DFT results

Mg2CuF8 (C2/m) by PBEsol -> largest spin moment on one atom 0.489 μB
Ce2O2S (P-3m1, trigonal), in the unit cell of Sm2O2S by HSE06 -> largest spin moment on one atom 0.893 μB
SrMg2NiF8 (P2/m), spins up-up-down by LDA+U -> largest spin moment on one atom 1.812 μB, energy relative to the parallel start -0.196 meV per Ni atom
Mn3Ni (I4/mmm), (100) surface, 3.5 Å film by AM05 -> largest spin moment on one atom 4.133 μB
copper niobate (C2/m, monoclinic) by PBE0 (remark: not the ground state) -> largest spin moment on one atom 0.788 μB
1T-Gd2CCl2 by HISS -> largest spin moment on one atom 7.010 μB
MnBi2S4 (C2/m), spins ferromagnetic by TASK -> largest spin moment on one atom 4.551 μB
Sc3VN4 (Cmmm, orthorhombic) by r2SCAN (remark: doubtful: two programs disagree under PBEsol) -> largest spin moment on one atom 1.352 μB